Calculated properties

Compound, Space group, Functional, Remark, Result
Ti8AlSb2, C2/m, DFT-PBEsol, -, unit-cell volume 379.4 Å³; number of atoms in the cell 22; volume per atom 17.24 Å³
AgSn2, Fm-3m, PBEsol+D3(BJ), -, unit-cell volume 285.9 Å³; number of atoms in the cell 12; volume per atom 23.83 Å³
Cr2Nb4C3, P-3m1, DFT-r2SCAN, -, unit-cell volume 115.7 Å³; number of formula units Z 1
SrPd2Al, P63/mmc, DFT-r2SCAN, -, unit-cell volume 175.9 Å³; number of atoms in the cell 8; volume per atom 21.99 Å³
MgCdI2, P63/mmc, DFT-PBEsol, doubtful: two programs disagree under PBEsol, unit-cell volume (8 atoms) 323.1 Å³; volume per atom 40.39 Å³
Y8S3, R-3m, SevenNet-0 (machine-learned potential), -, unit-cell volume (hexagonal axes) 889.5 Å³; number of formula units Z 3
KHI2, I4/mcm, DFT-r2SCAN, -, unit-cell volume 558.4 Å³; number of atoms in the cell 16
Sn2Pb3Si3, R3m, DFT (LDA), -, unit-cell volume (hexagonal axes) 732.6 Å³; number of formula units Z 3; volume per atom 30.53 Å³
K3InAs2, Ibam, DFT-r2SCAN, -, unit-cell volume (24 atoms) 811.7 Å³
YPtAg, Cmcm, MACE-MPA-0 (machine-learned potential), -, unit-cell volume (Z = 4) 251.3 Å³
W2B3, Cmcm, DFT-r2SCAN, -, unit-cell volume (Z = 4) 187.4 Å³
CuInS2, P63/mmc, CHGNet 0.3.0+D3(BJ) (machine-learned potential), doubtful: it relaxed to a cell whose proportions differ from the given one's by over 8%, unit-cell volume 172.9 Å³; number of atoms in the cell 8; volume per atom 21.62 Å³
Au3Ag, P-6m2, EAM (force field), -, unit-cell volume (4 atoms) 67.86 Å³; volume per atom 16.96 Å³
CuCoO2, P4/mmm, DFT-PBE, not the ground state, unit-cell volume 38.61 Å³; number of atoms in the cell 4
BaCdGa4O8, Imm2, DFT-r2SCAN, -, unit-cell volume (Z = 2) 383.0 Å³; volume per atom 13.68 Å³
PbS, F-43m, DFT-r2SCAN, -, unit-cell volume (8 atoms) 287.9 Å³
IrCu, P4/mmm, DFT (LDA), -, unit-cell volume 25.17 Å³; number of atoms in the cell 2; volume per atom 12.59 Å³
W2CSi, R-3m, DFT-r2SCAN, -, "unit-cell volume (hexagonal axes, Z = 3) 151.2 Å³"
Cs2SiH6, Fm-3m, DFT-PBEsol, -, unit-cell volume (Z = 4) 581.9 Å³
WRhPtNi, I-4m2, PET-OMat-S (machine-learned potential), -, unit-cell volume 111.9 Å³; number of formula units Z 2
CaY2Te2S2, R-3m, DFT-PBE, -, unit-cell volume (hexagonal axes) 617.2 Å³; number of atoms in the cell 21
CoPtNi2GeSi, P4mm, MACE-MPA-0 (machine-learned potential), -, unit-cell volume (6 atoms) 75.33 Å³
TaNbP2, R-3m, DFT-r2SCAN, -, unit-cell volume (hexagonal axes) 193.8 Å³; number of atoms in the cell 12
Ca2NH, P-3m1, LAK, -, unit-cell volume (4 atoms) 66.10 Å³
Cd5STe4, Imm2, DFT-PBEsol, -, unit-cell volume 640.4 Å³; number of formula units Z 2; volume per atom 32.02 Å³
As4Se3SBr4, Cm, DFT (LDA), -, unit-cell volume (Z = 2) 593.0 Å³
VCrH3, Cm, DFT-r2SCAN, -, unit-cell volume 144.4 Å³; number of formula units Z 4; volume per atom 7.220 Å³
MgIn7, Fm-3m, SevenNet-l3i5 (machine-learned potential), -, unit-cell volume (32 atoms) 855.3 Å³
CsRb2HfF7, P4/mbm, DFT-r2SCAN, -, unit-cell volume (Z = 2) 428.1 Å³
CaCu5-type LaCo5, P6/mmm, CHGNet 0.3.0 (machine-learned potential), -, unit-cell volume (Z = 1) 87.03 Å³; volume per atom 14.50 Å³
La3AgAu2O6, C2/m, MACE-MPA-0 (machine-learned potential), -, unit-cell volume 473.6 Å³; number of formula units Z 2
ScPdZn, Cmcm, DFT-r2SCAN, -, unit-cell volume 204.5 Å³; number of formula units Z 4